1. AuCuCs2I6 in I4/mmm: HSE calculated band gap 1.05 eV
2. Nb3InO9 in P21: HSE calculated band gap 4.29 eV
3. CuHgPu2O8 in Pm: HSE calculated band gap 2.41 eV
4. RbNaMgO2 in C2/c, +3% biaxial strain in the (001) plane: B3LYP calculated band gap 4.29 eV